Q: What does PET-MAD-S 1.6 (machine-learned potential) give for LaTaN2O in Fmmm?
A: The unit cell volume is 523.8 Å³, the number of formula units Z is 8 and the volume per atom is 13.09 Å³.

Task: estimate the PBEsol result for cubic Cu3Mg4HfO12 in Im-3.
Answer: unit cell volume (Z = 2) 394.8 Å³

Task: estimate the optB88-vdW result for Ta in Im-3m.
Answer: unit cell volume 36.27 Å³, number of atoms in the cell 2 and volume per atom 18.14 Å³

Q: What does PBEsol give for monoclinic Sn2Pb3Si3 in Cm?
A: The unit cell volume is 487.2 Å³ and the number of formula units Z is 2.

Task: estimate the PET-OMat-S (machine-learned potential) result for Hf3Si3N8 in Pm.
Answer: unit cell volume 190.3 Å³ and number of atoms in the cell 14

Q: What does SevenNet-0 (machine-learned potential) give for monoclinic Sc2TiSiO7 in Cm?
A: The unit cell volume (22 atoms) is 277.5 Å³.

Task: estimate the GFN1-xTB (tight binding) result for tetragonal CuAgBr2 in P4/mmm.
Answer: unit cell volume (Z = 1) 90.72 Å³

Task: estimate the r²SCAN result for Sr4Bi2Se in I-42d.
Answer: unit cell volume (28 atoms) 991.5 Å³

Q: What does r2SCAN+rVV10 give for trigonal Hf2NbSe3Te3 in P3m1?
A: The unit cell volume is 240.1 Å³ and the number of formula units Z is 1.

Task: estimate the PBEsol result for La5TaNbO12 in C2.
Answer: unit cell volume (Z = 2) 579.3 Å³

Q: What does r²SCAN give for cubic lithium zinc phosphide in F-43m?
A: The unit cell volume (12 atoms) is 185.9 Å³ and the volume per atom is 15.49 Å³.

Q: What does r²SCAN give for monoclinic YHfNbO6 in Pc?
A: The unit cell volume is 218.5 Å³ and the number of formula units Z is 2.

Task: estimate the vdW-DF-cx result for Na2BaBi3TcO13 in P-3.
Answer: unit cell volume 626.4 Å³, number of formula units Z 2 and volume per atom 15.66 Å³

Q: What does r2SCAN+U give for inverse spinel triiron tetraoxide?
A: The unit cell volume is 601.4 Å³ and the number of atoms in the cell is 56.

Task: estimate the r²SCAN result for Fe2GeSe4 in P-42m.
Answer: unit cell volume 167.1 Å³ and number of formula units Z 1

Task: estimate the HSE06 result for Cd2Zn4(NH2)3F9 in Pmn21.
Answer: unit cell volume 610.1 Å³ and number of formula units Z 2

Q: What does HSE06 give for bixbyite-type divanadium trioxide?
A: The unit cell volume (Z = 16) is 824.0 Å³ and the volume per atom is 10.30 Å³.

Task: estimate the r2SCAN0 result for CsMnBr3 in P63/mmc.
Answer: unit cell volume (Z = 2) 333.7 Å³

Q: What does rVV10 give for orthorhombic titanium monosilicide in Cmmm?
A: The unit cell volume is 58.81 Å³ and the number of formula units Z is 2.

Q: What does HSE06 give for monoclinic AgCuAlGaSe2Te2 in C2?
A: The unit cell volume is 420.5 Å³ and the number of formula units Z is 2.

Task: estimate the r2SCAN+rVV10 result for orthorhombic HgAl2GeAs4 in Pmn21.
Answer: unit cell volume (16 atoms) 379.8 Å³ and volume per atom 23.74 Å³

Task: estimate the SevenNet-l3i5 (machine-learned potential) result for CsPdO6Br in P312.
Answer: unit cell volume 157.3 Å³ and number of formula units Z 1

Q: What does r²SCAN give for tetragonal Sn5As4P in I4/mmm?
A: The unit cell volume is 466.7 Å³ and the number of formula units Z is 2.

Q: What does r²SCAN give for hexagonal TbCuGe in P63mc?
A: The unit cell volume (Z = 2) is 114.6 Å³ and the volume per atom is 19.10 Å³.